{"formula": "Cu4MnSe4", "sg": "I-42m", "xc": "r2SCAN", "shear elastic modulus [GPa]": 25.8, "E-modulus [GPa]": 68.8, "ν": 0.33, "ρ_calc [g/cm3]": 5.95, "B [GPa]": 67.7, "universal anisotropy": 0.26}
{"formula": "La3Mg3Pd2Au", "sg": "P-62m", "xc": "r2SCAN", "shear elastic modulus [GPa]": 23.1, "E-modulus [GPa]": 61.6, "ν": 0.34, "ρ_calc [g/cm3]": 6.80, "B [GPa]": 62.7, "universal anisotropy": 0.26}
{"formula": "RbHg3Br7", "sg": "C2/m", "xc": "r2SCAN+rVV10", "shear elastic modulus [GPa]": 7.2, "E-modulus [GPa]": 18.5, "ν": 0.29, "ρ_calc [g/cm3]": 5.93, "B [GPa]": 13.8, "universal anisotropy": 1.1}
{"formula": "Ca2Rh4PdSb3", "sg": "P-4m2", "xc": "r2SCAN", "shear elastic modulus [GPa]": 27.1, "E-modulus [GPa]": 75.4, "ν": 0.39, "ρ_calc [g/cm3]": 7.90, "B [GPa]": 111, "universal anisotropy": 0.61}
{"formula": "melilite-type Y2Be2SiO7", "expt.": "density = 4280 kg/m³", "xc": "r2SCAN", "shear elastic modulus [GPa]": 96.9, "E-modulus [GPa]": 245, "ν": 0.26, "ρ_calc [g/cm3]": 4.42, "B [GPa]": 172, "universal anisotropy": 0.10}
{"formula": "SrCaN2", "sg": "C2/m", "xc": "r2SCAN", "shear elastic modulus [GPa]": 33.5, "E-modulus [GPa]": 83.5, "ν": 0.25, "ρ_calc [g/cm3]": 3.25, "B [GPa]": 53.3, "universal anisotropy": 0.39}
{"formula": "HfFe4Si2", "sg": "Pnnm", "xc": "r2SCAN", "shear elastic modulus [GPa]": 82.8, "E-modulus [GPa]": 213, "ν": 0.29, "ρ_calc [g/cm3]": 8.37, "B [GPa]": 164, "universal anisotropy": 1.9}
{"formula": "BaAg2Ga", "sg": "P63/mmc", "xc": "r2SCAN", "shear elastic modulus [GPa]": 17.8, "E-modulus [GPa]": 47.1, "ν": 0.32, "ρ_calc [g/cm3]": 6.60, "B [GPa]": 43.8, "universal anisotropy": 1.3}
{"formula": "Zn4Te3Se", "sg": "P-43m", "xc": "r2SCAN+rVV10", "shear elastic modulus [GPa]": 26, "E-modulus [GPa]": 68}
{"formula": "Mg2Ti5C3", "sg": "R-3m", "xc": "r2SCAN", "shear elastic modulus [GPa]": 57, "E-modulus [GPa]": 147}
{"formula": "Y3SeS2", "sg": "P-3m1", "xc": "r2SCAN", "shear elastic modulus [GPa]": 43.6, "E-modulus [GPa]": 113, "ν": 0.30, "ρ_calc [g/cm3]": 5.15, "B [GPa]": 93.6, "universal anisotropy": 3.1}
{"formula": "CaAu2F12", "sg": "C2", "xc": "r2SCAN+rVV10", "shear elastic modulus [GPa]": 7.8, "E-modulus [GPa]": 20.7, "ν": 0.33, "ρ_calc [g/cm3]": 5.24, "B [GPa]": 19.7, "universal anisotropy": 1.5}
{"formula": "LaIr4Ge2", "sg": "P42/mnm", "xc": "r2SCAN", "shear elastic modulus [GPa]": 82.1, "E-modulus [GPa]": 217, "ν": 0.32, "ρ_calc [g/cm3]": 14.7, "B [GPa]": 204, "universal anisotropy": 0.92}
{"formula": "Li2AuIn", "sg": "F-43m", "xc": "r2SCAN", "shear elastic modulus [GPa]": 22.5, "E-modulus [GPa]": 60.1, "ν": 0.34, "ρ_calc [g/cm3]": 7.96, "B [GPa]": 61.8, "universal anisotropy": 3.9}
{"formula": "VAu5", "sg": "C2/m", "xc": "r2SCAN", "shear elastic modulus [GPa]": 33, "E-modulus [GPa]": 92}
{"formula": "Ba2AlSiP", "sg": "P21/m", "xc": "r2SCAN+rVV10", "shear elastic modulus [GPa]": 16.8, "E-modulus [GPa]": 43.1, "ν": 0.28, "ρ_calc [g/cm3]": 3.73, "B [GPa]": 32.2, "universal anisotropy": 1.3}